Computed values

Calculations on CuPbRbCl$_{4}$ (P2$_{1}$/m) with r2SCAN+rVV10 yield an E_above_hull of 29 meV/atom, a cohesive energy of 3.36 eV per atom, a crystal density of 4.54 g/cm3 and a spin-orbit-corrected formation energy per atom of -1.417 eV per atom. Calculations on SnIn$_{2}$Te (I-42d) (temperature: 600 K) with r2SCAN+rVV10 yield a frequency at 50% cumulative lattice thermal conductivity of 23 cm-1 and a frequency at 90% cumulative lattice thermal conductivity of 66 cm-1. Calculations on the (100) face of α-V$_{2}$O$_{5}$ (Pmmn) (3.5-Å-thick slab) with HSEsol yield a valence band maximum below the vacuum level of 8.86 eV. With r2SCAN, we obtain for AlNb$_{3}$Ta$_{2}$ (Cmmm) a calculated band-gap energy of 0.00 eV. Calculations on Ir$_{2}$Ca$_{3}$Ge$_{4}$ (C2/m) with r2SCAN yield a total DOS at the Fermi energy calculated with SOC of 0.45 per eV per atom. Calculations on CaLaCuS3 (Cmcm) with MACE-MPA-0 (machine-learned potential) (remark: without LO-TO splitting) yield a highest-frequency Γ mode without LO–TO splitting of 281 cm-1. Calculations on YSeI (Pmmn) with r2SCAN+rVV10 yield a m$_{e}$* along a of 0.62 m0, an electron effective mass along [010] of 1.4 m0 and a m$_{e}$* along c of 1.6 m0. With r2SCAN, we obtain for Y2Cu2Ag (P4/mbm) a modulus of rigidity (G) of 15.2 GPa, a modulus of elasticity in tension of 42.8 GPa, a Poisson's ratio of 0.41, a crystal density of 6.74 g/cm3, a bulk modulus of elasticity of 76.1 GPa and a universal anisotropy index A^U of 0.61. With AM05, we obtain for In$_{2}$Ca$_{6}$O (Fm-3m) a D(E) averaged from about 0.2 eV below to about 0.2 eV above E$_{F}$ of 1.058 states/eV per atom. Calculations on SrRh2As2 (I4/mmm) (+3.6% uniaxial strain along [001]) with r2SCAN yield a lowest zone-centre optic mode frequency (negative when imaginary) of 87.52 cm-1. With r2SCAN, we obtain for CuNi$_{4}$Pt$_{3}$ (I4/mmm) (external pressure of 10 GPa) a D(E) averaged from about 0.2 eV below to about 0.2 eV above E$_{F}$ of 1.092 states/eV per atom, a spin polarisation of the electronic states near the Fermi level of -69.87 % and a maximum local spin moment of 0.823 μ_B. Calculations on La3AgSiSe7 (P63) (at 600 K) with r2SCAN yield a cubic anharmonicity of the forces at classical thermal amplitudes as a percentage of the harmonic term of 26, a percentage contribution of four-phonon processes to the scattering of heat-carrying phonons of 11 and a percentage of lattice thermal conductivity from wave-like tunnelling of 27. Calculations on colusite CrCu$_{13}$Ge$_{3}$S$_{16}$ with r2SCAN yield a magnetization M of 0.02 Bohr magnetons per atom. Calculations on Ir3AgCu4 (Cm) (-1% biaxial strain in the (001) plane) with r2SCAN yield an atomic volume of 13.3 Å³ per atom. Calculations on the (001) face of Ga$_{4}$Au$_{2}$Sc$_{3}$ (C2/m) (7.3-Å-thick slab) with HSE06 yield a work function φ of 4.25 eV. With r2SCAN, we obtain for BaCaAu2Ga2 (P-3m1) a bandgap calculated with spin–orbit coupling (SOC) of 0.00 eV. Calculations on Fd-3m LaNi2(111) on Fm-3m Au(111) with r2SCAN+rVV10 yield an interfacial work of separation of 2.75 J/m^2, a shortest interatomic distance across the interface of 2.74 Å and a work function of LaNi$_{2}$ minus that of Au of -1.87 eV. Calculations on Bi2NiGeO6 (R3) with r2SCAN+U yield a Neel temperature of 5.2 K, a T$_{MFA}$ of 13 K, a Curie–Weiss temperature of -36 K, a magnon bandwidth of 6.5 meV, a speed of the fastest magnons of 3.9 km/s and a slowest magnon speed of 0.81 km/s. With PET-MAD-S 1.6 (machine-learned potential), we obtain for Ga$_{2}$CuS$_{3}$Br (Cm) a bulk modulus B$_{0}$ of 46 GPa. With r2SCAN, we obtain for Ga$_{6}$Er (P4/nbm) (remark: 4f levels left out) a calculated band-gap energy of 0.00 eV. With HSE06, we obtain for K2CdUTe4 (P2/m) a calculated direct gap E$_{g}$^dir of 1.62 eV. With r2SCAN, we obtain for CdBe2Se3 (Fdd2) (at 600 K) a phonon thermal conductivity (κ$_{ph}$) of 3.0 W m-1 K-1, a monoisotopic lattice thermal conductivity of 3.1 W m-1 K-1, a lattice thermal conductivity of a polycrystal with 100 nm grains of 1.7 W m-1 K-1, a lattice thermal diffusivity of 1.6 mm²/s, an isochoric volumetric heat capacity of 1.94 MJ/(m³ K) and a heat-capacity-weighted anharmonic phonon linewidth as a percentage of frequency of 2.3. Calculations on TiZrHf$_{2}$Se$_{8}$ (P3m1) with HSE06+D3(BJ) yield a calculated smallest direct gap of 0.647 eV. With r2SCAN, we obtain for AlMgLa$_{2}$ (P4/mmm) a 5d-projected electron count per La site in the occupied bands of 2.5, a centroid of the occupied La 5d PDOS (E$_{F}$ = 0) of -1.49 eV, a 4f-projected electron count per La site in the occupied bands of 0.1, a centroid of the occupied La 4f PDOS (E$_{F}$ = 0) of -0.86 eV, a 3p-projected electron count per Al site in the occupied bands of 2.0 and a centroid of the occupied Al 3p PDOS (E$_{F}$ = 0) of -1.51 eV. With r2SCAN+rVV10, we obtain for LaMg(110) (Pm-3m) on a zirconium ditelluride (0001) (P-3m1) substrate an interfacial work of separation of 1.46 J/m^2, a shortest interatomic distance across the interface of 2.87 Å and a work function of LaMg minus that of ZrTe$_{2}$ of -1.64 eV. With r2SCAN + spin-orbit coupling, we obtain for BiCuYb (P6$_{3}$mc) (remark: The undoped crystal's own electrons and holes change the coefficient by 10 μV/K or more up to 10²¹ per cm³ at 300 K, up to 10²¹ at 600 K and up to 10²¹ at 900 K, and the second set's often at heavier doping and lower temperature too. Those values, of which some even have their sign reversed, hang on the overlap, and on giving electrons and holes the same relaxation time. r2SCAN can close a real gap. HSE06 gives these bands no gap) an undoped electrical conductivity over relaxation time at room temperature of 54 ×10¹⁸ per Ω m s, an undoped electrical conductivity over relaxation time at 600 K of 87 ×10¹⁸ per Ω m s and an undoped electrical conductivity over relaxation time at 900 K of 120 ×10¹⁸ per Ω m s. With r2SCAN with HSE06 band edges, we obtain for oxygen-site chlorine in Zr$_{3}$Lu$_{4}$O$_{12}$ (P1) (1a site at (0.47, 0.63, 0.18)) a number of unpaired electrons in the +1 charge state of 0.00, a number of unpaired electrons in the 0 charge state of 1 and a number of unpaired electrons in the -1 charge state of 0.00. Calculations on Cd$_{2}$Pd$_{3}$ (I4/mmm) with LAK yield a calculated band-gap energy of 0.00 eV. Calculations on RbGdS2 (R-3m) with r2SCAN+rVV10 yield a density-of-states mass of conduction electrons of 1.1 m0, a N$_{C}$ (300 K) of 2.9e+19 cm^-3, a CB1–CB2 separation within the CBM spin channel of 0.32 eV, a m$_{h}$* of 1.0 m0, a hole DOS mass m$_{dh}$ of 1.8 m0 and a N$_{V}$ (300 K) of 6.1e+19 cm^-3. Calculations on PdSeO4 (C2/c) (on the lattice of PdSO4) with HSE06 yield a calculated smallest direct gap of 3.519 eV. Calculations on K5AgO2Te (P4/mmm) with r2SCAN+rVV10 yield a B/G ratio of 2.21, a speed of sound (longitudinal) of 3.77 km/s, a transverse acoustic velocity of 2.00 km/s, a Debye sound velocity v$_{D}$ of 2.24 km/s, a θ$_{D}$ of 216 K and a minimum lattice thermal conductivity κ$_{min}$ of 0.46 W m-1 K-1. With r2SCAN, we obtain for FeMn$_{2}$Nb$_{3}$ (P4/mmm) a 450 nm reflectance of 61 %, a 550 nm reflectance of 62 %, a 633 nm reflectance of 62 % and a 650 nm reflectance of 62 %.